Simulation summary

At the r2SCAN+rVV10 level, PuCl<sub>5</sub>F [Imm2, #44] shows a saturation magnetic polarisation J<sub>s</sub> of 0.20 T and a spin polarisation P(E<sub>F</sub>) of 95 %.

At the r²SCAN level, Ca<sub>2</sub>SnMoO<sub>6</sub> [P2<sub>1</sub>/c, #14] shows a saturation magnetic polarisation J<sub>s</sub> of 0.19 T.

At the r2SCAN+U level, Sr<sub>10</sub>CuFe<sub>4</sub>O<sub>20</sub> [I4/m, #87] shows a saturation magnetic polarisation J<sub>s</sub> of 0.33 T and a spin polarisation P(E<sub>F</sub>) of 100 %.

At the r2SCAN+U level, BiMn<sub>2</sub>ScO<sub>6</sub> [R3, #146] shows a saturation magnetic polarisation J<sub>s</sub> of 0.80 T.

At the r²SCAN level, Ba<sub>8</sub>Au<sub>2</sub>P [C2/m, #12] shows a saturation magnetic polarisation J<sub>s</sub> of 0.021 T and a spin polarisation P(E<sub>F</sub>) of 17 %.

At the r2SCAN+U level, Cu2Mn3Ti(PO4)6 [P1] shows a saturation magnetic polarisation J<sub>s</sub> of 0.14 T.

According to r2SCAN+U, RaMn2O(PO4)2 [C2] has a saturation magnetic polarisation J<sub>s</sub> of 0.49 T.

At the r²SCAN level, La<sub>4</sub>IrAl [F-43m, #216] shows a saturation magnetic polarisation J<sub>s</sub> of 0.029 T and a spin polarisation P(E<sub>F</sub>) of 32 %.

According to r²SCAN, ZnAlF<sub>6</sub> [R-3, #148] has a saturation magnetic polarisation J<sub>s</sub> of 0.13 T and a spin polarisation P(E<sub>F</sub>) of -100 %.

At the r²SCAN level, Y<sub>5</sub>Pa<sub>2</sub>O<sub>12</sub> [C2/m, #12] shows a saturation magnetic polarisation J<sub>s</sub> of 0.041 T.

According to r²SCAN, Sc<sub>6</sub>Sn<sub>2</sub>C [Fm-3m, #225] has a saturation magnetic polarisation J<sub>s</sub> of 0.18 T and a spin polarisation P(E<sub>F</sub>) of 36 %.

According to r²SCAN, Pd<sub>12</sub>Pt<sub>5</sub>Ag [C2/m, #12] has a saturation magnetic polarisation J<sub>s</sub> of 0.28 T and a spin polarisation P(E<sub>F</sub>) of -40 %.

At the r²SCAN level, AgTi<sub>4</sub>(PO<sub>4</sub>)<sub>6</sub> [P-1, #2] shows a saturation magnetic polarisation J<sub>s</sub> of 0.026 T.

At the r²SCAN level, Y<sub>2</sub>CuSn<sub>2</sub> [C2/m, #12] shows a saturation magnetic polarisation J<sub>s</sub> of 0.050 T and a spin polarisation P(E<sub>F</sub>) of -16 %.

According to r2SCAN+rVV10, CsPuS<sub>2</sub> [R-3m, #166] has a saturation magnetic polarisation J<sub>s</sub> of 0.48 T.

At the r²SCAN level, Sc<sub>11</sub>Pd<sub>4</sub>Ga<sub>9</sub> [Cmmm, #65] shows a saturation magnetic polarisation J<sub>s</sub> of 0.009 T and a spin polarisation P(E<sub>F</sub>) of 2 %.

According to r2SCAN+rVV10, K<sub>3</sub>AgPu<sub>2</sub>S<sub>6</sub> [C2/m, #12] has a saturation magnetic polarisation J<sub>s</sub> of 0.31 T.

At the r²SCAN level, VPdPt<sub>2</sub> [P4/mmm, #123] shows a saturation magnetic polarisation J<sub>s</sub> of 0.26 T and a spin polarisation P(E<sub>F</sub>) of 71 %.

At the r²SCAN level, CeMg<sub>2</sub>H<sub>7</sub> [P4<sub>1</sub>2<sub>1</sub>2, #92] shows a saturation magnetic polarisation J<sub>s</sub> of 0.13 T.

At the r²SCAN level, Ti<sub>4</sub>V<sub>9</sub> [R-3m, #166] shows a saturation magnetic polarisation J<sub>s</sub> of 0.17 T and a spin polarisation P(E<sub>F</sub>) of -26 %.

According to r2SCAN+rVV10, RbPa<sub>3</sub>S<sub>6</sub> [P2<sub>1</sub>/m, #11] has a saturation magnetic polarisation J<sub>s</sub> of 0.18 T and a spin polarisation P(E<sub>F</sub>) of 100 %.

At the r²SCAN level, NaCu(CO3)2 [R-3] shows a saturation magnetic polarisation J<sub>s</sub> of 0.23 T.

According to r2SCAN+U, CrV<sub>5</sub>(PO<sub>4</sub>)<sub>6</sub> [P1, #1] has a saturation magnetic polarisation J<sub>s</sub> of 0.027 T.

At the r2SCAN+U level, CeScCl<sub>5</sub> [P2<sub>1</sub>/m, #11] shows a saturation magnetic polarisation J<sub>s</sub> of 0.13 T.

According to r²SCAN, FeNi [Cm] has a saturation magnetic polarisation J<sub>s</sub> of 1.85 T and a spin polarisation P(E<sub>F</sub>) of -63 %. Experimentally, FeNi (Fm-3m) has a saturation magnetisation of 1.6 T (nominal composition, typical value).

According to r²SCAN, Zr<sub>6</sub>FeTe<sub>2</sub> [P-62m, #189] has a saturation magnetic polarisation J<sub>s</sub> of 0.080 T and a spin polarisation P(E<sub>F</sub>) of -4 %.

According to r2SCAN+rVV10, Na<sub>2</sub>CaUTe<sub>4</sub> [P2/m, #10] has a saturation magnetic polarisation J<sub>s</sub> of 0.091 T and a spin polarisation P(E<sub>F</sub>) of 100 %.

According to r2SCAN+rVV10, Ce<sub>2</sub>OBr<sub>3</sub> [C2/m, #12] has a saturation magnetic polarisation J<sub>s</sub> of 0.071 T.

At the r2SCAN+U level, Pu<sub>2</sub>O<sub>2</sub>Cl<sub>5</sub> [Cmmm, #65] shows a saturation magnetic polarisation J<sub>s</sub> of 0.34 T and a spin polarisation P(E<sub>F</sub>) of 100 %.

At the r²SCAN level, BaSrMgTaO6 [F-43m] shows a saturation magnetic polarisation J<sub>s</sub> of 0.087 T and a spin polarisation P(E<sub>F</sub>) of -98 %.

At the r²SCAN level, VNiRuGe [I-4m2, #119] shows a saturation magnetic polarisation J<sub>s</sub> of 0.22 T and a spin polarisation P(E<sub>F</sub>) of 83 %.

At the r2SCAN+rVV10 level, Tl<sub>3</sub>Ce<sub>2</sub>CrSe<sub>6</sub> [C2/m, #12] shows a saturation magnetic polarisation J<sub>s</sub> of 0.17 T and a spin polarisation P(E<sub>F</sub>) of 100 %.